Compound, Space group, Method, Result
Hf₄MnPd, "P4/mmm, tetragonal", DFT-r2SCAN, magnitude of e²qQ/h at the Pd site 81.6 MHz; highest Pd NQR frequency 24.5 MHz
NiPd₃Sn₄Sr₂, "P-4m2, tetragonal", DFT-r2SCAN, magnitude of e²qQ/h at the Ni site 1.38 MHz; highest Ni NQR frequency 0.691 MHz
HfNi₂Sc, "Amm2, orthorhombic", DFT-r2SCAN, magnitude of e²qQ/h at the Hf site 329 MHz; highest Hf NQR frequency 69.8 MHz
CuGaTi₂, "P4/mmm, tetragonal", DFT-r2SCAN, magnitude of e²qQ/h at the Cu site 18.0 MHz; highest Cu NQR frequency 9.00 MHz; V_zz at the Ga nucleus -8.67 ×10²¹ V/m²; asymmetry parameter η of the Ga EFG tensor 0.00; magnitude of e²qQ/h at the Ga site 35.8 MHz; highest Ga NQR frequency 17.9 MHz
Au₃Ba₆Br₂I, "C2/m, monoclinic", r2SCAN+rVV10, magnitude of e²qQ/h at the Br site 2.96 MHz; highest Br NQR frequency 1.59 MHz
B₄CrMn, "Immm, orthorhombic", DFT-r2SCAN, magnitude of e²qQ/h at the Mn site 23.5 MHz; highest Mn NQR frequency 6.35 MHz; V_zz at the B nucleus 0.82 ×10²¹ V/m²; asymmetry parameter η of the B EFG tensor 0.05; magnitude of e²qQ/h at the B site 0.802 MHz; highest B NQR frequency 0.401 MHz